Mg incorporated on the Na sublattice (Mg_Na) in NaVO2F2 (space group P21) was studied in r2SCAN with HSE06 band edges (remark: further charges may be stable), where its PL FWHM (300 K, hole capture, initial charge 0) equals 0.67 eV.
C incorporated on the N sublattice (C_N) in InAl7N8 (space group Cm) (Wyckoff position 2a (0.28, 0, 0.67)) was studied in HSE06, where its emission linewidth at 300 K for electron capture by the 0 charge state equals 0.59 eV.
Within r2SCAN with HSE06 band edges, N incorporated on the O sublattice (N_O) in sillimanite (Al2SiO5) (8d site (0.22, 0.01, 0.87)) (remark: further charges may be stable) is found to have an emission linewidth at 300 K for electron capture by the 0 charge state of 0.85 eV.
A vacant P site (Va_P) in luzonite-type InGa3P4 was studied in r2SCAN with HSE06 band edges, where its emission linewidth at 300 K for electron capture by the +1 charge state equals 0.36 eV.
Within r2SCAN with HSE06 band edges, Mn incorporated on the Sb sublattice (Mn_Sb) in double perovskite Ba2YSbO6 is found to have a PL FWHM (300 K, hole capture, initial charge -2) of 0.69 eV.
A P-on-Hg antisite defect (P_Hg) in Na4HgP2 (space group R-3m) was studied in r2SCAN+rVV10 with HSE06 band edges, where its emission linewidth at 300 K for electron capture by the +1 charge state equals 0.40 eV.
Within r2SCAN with HSE06 band edges, a vacant O site (Va_O) in magnesium pyrosulfate (MgS2O7) (space group P-1) (site multiplicity 2, Wyckoff letter i, coordinates 0.22, 0.52, 0.86) (remark: From another starting structure this defect rearranged the whole cell, so a lower form exists, its energies are upper limits, and its levels may be wrong) is found to have a PL FWHM (300 K, hole capture, initial charge -1) of 0.86 eV.
Cl incorporated on the O sublattice (Cl_O) in Sr3W2O9 (space group C2/c) (8f site, fractional coordinates 0.16, 0.01, 0.41) was studied in r2SCAN with HSE06 band edges (remark: further charges may be stable), where its PL FWHM (300 K, hole capture, initial charge 0) equals 0.66 eV.
C incorporated on the O sublattice (C_O) in potassium metaphosphate (KPO3) (space group P21/c) (4e site (0.16, 0.04, 0.14)) was studied in r2SCAN with HSE06 band edges, where its emission linewidth at 300 K for electron capture by the 0 charge state equals 0.93 eV.
Within r2SCAN with HSE06 band edges, interstitial Hf in rutile HfO2 (space group P42/mnm) (remark: further charges may be stable) is found to have a PL FWHM (300 K, hole capture, initial charge +3) of 0.65 eV.
Within r2SCAN+rVV10 with HSE06 band edges, As vacancy in In4AsP3 (space group P-43m) (remark: further charges may be stable) is found to have a PL FWHM (300 K, hole capture, initial charge -1) of 0.28 eV.
Sc incorporated on the Hf sublattice (Sc_Hf) in Ca2Al2Hf2O9 (space group Pbcn) was studied in r2SCAN with HSE06 band edges, where its emission linewidth at 300 K for electron capture by the 0 charge state equals 0.73 eV.
A vacant Si site (Va_Si) in BeAl2SiN4 (space group I-42m) was studied in r2SCAN with HSE06 band edges, where its emission linewidth at 300 K for electron capture by the +2 charge state equals 0.62 eV.
A vacant O site (Va_O) in Ba4Ti3O10 (space group Fmm2) (Wyckoff site 8c, atomic coordinates 0, 0.07, 0.52) was studied in r2SCAN with HSE06 band edges (remark: further charges may be stable), where its PL FWHM (300 K, hole capture, initial charge +1) equals 0.46 eV.
Co incorporated on the Ga sublattice (Co_Ga) in huntite-type neodymium gallium borate was studied in r2SCAN with HSE06 band edges, where its emission linewidth at 300 K for electron capture by the +1 charge state equals 0.70 eV.
Ti incorporated on the vanadium sublattice (Ti_V) in vanadyl phosphate (VO(PO4)) (space group P4/n) was studied in r2SCAN+rVV10 with HSE06 band edges (remark: further charges may be stable), where its emission linewidth at 300 K for electron capture by the 0 charge state equals 0.74 eV.
Si incorporated on the Ga sublattice (Si_Ga) in GaTeCl (space group Pnnm) was studied in r2SCAN+rVV10 with HSE06 band edges, where its PL FWHM (300 K, hole capture, initial charge 0) equals 0.45 eV.
A vacant Y site (Va_Y) in M'-type yttrium tantalate was studied in r2SCAN with HSE06 band edges, where its emission linewidth at 300 K for electron capture by the -2 charge state equals 0.77 eV.
Within HSE06, Cr incorporated on the Al sublattice (Cr_Al) in w-aluminum nitride is found to have an emission linewidth at 300 K for electron capture by the +1 charge state of 0.71 eV.
S incorporated on the O sublattice (S_O) in CaNb2O4 (space group Pbcm) (4d position, fractional coordinates 0.49, 0.64, 0.25) was studied in HSE06, where its PL FWHM (300 K, hole capture, initial charge -1) equals 0.30 eV.
Nb incorporated on the Ti sublattice (Nb_Ti) in Ag2Ti4O9 (space group C2/m) (site multiplicity 4, Wyckoff letter i, coordinates 0.39, 0, 0.14) was studied in r2SCAN with HSE06 band edges (remark: further charges may be stable), where its PL FWHM (300 K, hole capture, initial charge 0) equals 0.55 eV.
Cl incorporated on the O sublattice (Cl_O) in BaAu2O4 (space group I41/a) was studied in r2SCAN with HSE06 band edges (remark: further charges may be stable), where its PL FWHM (300 K, hole capture, initial charge 0) equals 0.38 eV.
Within r2SCAN with HSE06 band edges, a Ti-on-Mg antisite defect (Ti_Mg) in Cu2MgTiS4 (space group I-42m) is found to have an emission linewidth at 300 K for electron capture by the +2 charge state of 0.20 eV.
A vacant Al site (Va_Al) in ZnAlON (space group Pmc21) was studied in r2SCAN with HSE06 band edges (remark: further charges may be stable), where its PL FWHM (300 K, hole capture, initial charge -2) equals 0.51 eV.
A vacant F site (Va_F) in barium zinc fluoride (BaZnF4) (space group Cmc21) (Wyckoff position 4a (0, 0.47, 0.36)) was studied in r2SCAN with HSE06 band edges, where its PL FWHM (300 K, hole capture, initial charge -1) equals 0.85 eV.
Within r2SCAN with HSE06 band edges, Pm incorporated on the Cd sublattice (Pm_Cd) in BeCdGe2P4 (space group I-4) is found to have a PL FWHM (300 K, hole capture, initial charge -1) of 0.31 eV.
Within r2SCAN+rVV10 with HSE06 band edges, F on Se's site in 2H-MoSeS (space group P63mc) is found to have an emission linewidth at 300 K for electron capture by the +1 charge state of 0.31 eV.
F incorporated on the Se sublattice (F_Se) in WMoSe2S2 (space group P-6m2) was studied in r2SCAN+rVV10 with HSE06 band edges, where its PL FWHM (300 K, hole capture, initial charge 0) equals 0.33 eV.
Within r2SCAN with HSE06 band edges, W incorporated on the Nb sublattice (W_Nb) in lutetium niobate (LuNbO4) (space group P2/c) (remark: further charges may be stable) is found to have a PL FWHM (300 K, hole capture, initial charge 0) of 0.66 eV.
N vacancy in K-phase YSiO2N (space group C2/c) (site 8f at 0.1 0.34 0.12) was studied in r2SCAN with HSE06 band edges (remark: further charges may be stable; By its imaginary polar vibration the perfect crystal would distort at 0 K, and these numbers are for the undistorted form), where its emission linewidth at 300 K for electron capture by the +3 charge state equals 0.93 eV.
Co incorporated on the Cu sublattice (Co_Cu) in BaYCuSe3 (space group Cmcm) was studied in r2SCAN+rVV10 with HSE06 band edges (remark: further charges may be stable), where its PL FWHM (300 K, hole capture, initial charge 0) equals 0.32 eV.
N on O's site in rhombohedral Ca3SiO5 (space group R3m) (site 9b at 0.12 0.88 0.46) was studied in r2SCAN with HSE06 band edges (remark: The perfect crystal gains by a distortion that a defect or a carrier set off in another calculation, so it is probably unstable at 0 K, and these numbers are for the undistorted form), where its emission linewidth at 300 K for electron capture by the 0 charge state equals 0.74 eV.